Simulation summary

Cu2ZnSiS4 (Pc) by r2SCAN meta-GGA => C_V at 50 K 45.6 J/(mol K), C_V at 100 K 96.8 J/(mol K), C_V at 200 K 152.8 J/(mol K), C_V at 298 K 174.4 J/(mol K), C_V at 600 K 192.8 J/(mol K), C_V at 1000 K 196.8 J/(mol K)